Simulation summary

crystal  space group  method  magnitude of the Mn spin magnetic moment with spin-orbit coupling, excluding 4f moments [Bohr magnetons]  total m_s (with SOC, excl. 4f) [μB per formula unit]
SmMnTeO6  Cc  r2SCAN+U  3.36  4.00